{"formula": "Pa", "sg": "R-3m", "xc": "optB86b-vdW", "cell volume (hexagonal axes, 9 atoms) [Å³]": 221.6}
{"formula": "InAlBi2", "sg": "Pmmn", "xc": "DFT (LDA)", "cell volume [Å³]": 213.8, "number of atoms in the cell": 8}
{"formula": "Ta3MoN4", "sg": "P-6m2", "xc": "AM05", "cell volume (Z = 1) [Å³]": 83.32}
{"formula": "Hg2CdTe2Se", "sg": "P3m1", "xc": "r2SCANh", "cell volume (Z = 1) [Å³]": 197.8}
{"formula": "HfW3C2N2", "sg": "C2/m", "xc": "HISS", "cell volume [Å³]": 169.8, "number of formula units Z": 2, "volume per atom [Å³]": 10.61}
{"formula": "AgAlSiO4", "sg": "I-4", "xc": "DFT-PBEsol", "cell volume [Å³]": 569.7, "number of formula units Z": 6}
{"formula": "B4N2AsP", "sg": "Pm", "xc": "DFT (r2SCAN)", "cell volume (Z = 1) [Å³]": 72.70}
{"formula": "Pb2ZnSTe2", "sg": "P3m1", "xc": "DFT-PBE", "cell volume (Z = 1) [Å³]": 216.3, "volume per atom [Å³]": 36.05}
{"formula": "ScGe2GaTe5", "sg": "P3m1", "xc": "vdW-DF-cx", "cell volume (9 atoms) [Å³]": 252.1}
{"formula": "TiPd2Sn", "sg": "P4/mmm", "xc": "r2SCAN+D3(BJ)-ATM", "cell volume [Å³]": 67.32, "number of atoms in the cell": 4}
{"formula": "Cu3S4", "sg": "P63/m", "xc": "DFT (r2SCAN)", "cell volume [Å³]": 294.1, "number of formula units Z": 2}
{"formula": "MgCd3Pt4In4", "sg": "P-43m", "xc": "DFT (r2SCAN)", "cell volume [Å³]": 259.0, "number of atoms in the cell": 12}